DFT results

ΔSCF with r2SCAN run on substitutional carbon complex at sites B(-1,0), B(0,0), N(-1,-1) and N(1,1) in hexagonal boron nitride under an applied strain of (+2%, 0%) finished: triplet above the ground state = 1.27 eV